AlBP2 [P3m1], +1% uniaxial strain along [1-100] by DFT (r2SCAN) -> lowest zone-center optical phonon frequency (negative if imaginary) 138.0 cm⁻¹, average κL at 300 K 53.21 W/(m·K), κ_lat ⊥ c at 300 K 53.49 W/(m·K), κph ∥ c at 300 K 52.65 W/(m·K), κl,avg (300 K, no isotope scattering) 53.91 W/(m·K)